Simulation summary

Q: What does DFT (r2SCAN) give for a (010)-oriented surface of Ag<sub>3</sub>PbZn<sub>2</sub>O<sub>6</sub> (space group C2/m, no. 12)?
A: The surface energy σ is 0.68 J m-2.

Task: estimate the r2SCAN with HSE06 band edges result for an In interstitial (In<sub>i</sub>) in InGaO<sub>3</sub> (space group R-3, no. 148) (remark: further charges may be stable).
Answer: E(3+/2+) - E<sub>VBM</sub> 3.27 eV, E<sub>CBM</sub> - E(3+/2+) 0.15 eV, E(2+/+) - E<sub>VBM</sub> 3.35 eV, E<sub>CBM</sub> - E(2+/+) 0.07 eV, E(+/0) - E<sub>VBM</sub> 3.40 eV and E<sub>CBM</sub> - E(+/0) 0.02 eV